Task: estimate the r²SCAN result for Y2AgAl8 (P4/mmm, no. 123).
Answer: interband contribution to ε2 at 0.5 eV 53, interband contribution to ε2 at 0.75 eV 41, interband contribution to ε2 at 1 eV 27, interband contribution to ε2 at 1.25 eV 21, interband contribution to ε2 at 1.5 eV 25 and interband contribution to ε2 at 2 eV 27

Q: What does r²SCAN give for Mg2Pd6P (Immm, no. 71)?
A: The interband contribution to ε2 at 3 eV is 9.2 and the interband contribution to ε2 at 5 eV is 5.6.